Compound	Symmetry	Case	Method	V/N [Å³ per atom]
hexagonal NaLuO₂	P6₃/mmc	at 4 GPa	optB86b-vdW	13
hexagonal Zr₃Rh₂Ga₄	P-6	at 16 GPa	DFT-HSE06	16
SrEr2Se4	Pnma	-	r2SCAN+rVV10	27
orthorhombic ordered TiSi₀.₅Ge₀.₅	Amm2	-	DFT-PBEsol	15
LaSn2Sb	P4/mmm	-	TM	26
tetragonal NaMgBN₂	I-4m2	-0.75% uniaxial strain along [001]	SevenNet-l3i5 (machine-learned potential)	15
monoclinic MgGa₂O₄	Cm	-	DFT-r2SCAN	10
triclinic Cu₇GaAl₄	P-1	-	DFT-r2SCAN	13
tetragonal Hf₂Ge	I4/mcm	-3% uniaxial strain along [110]	DFT-HSE06	19
In3Ga2P4Sb	R3m	+0.8% biaxial strain in the (0001) plane	r2SCAN+D4	25
orthorhombic ZrSn₂Se₄	Pbam	-	r2SCAN+rVV10	29
rhombohedral Co₂Sn₃S₃	R-3	-	DFT-r2SCAN	19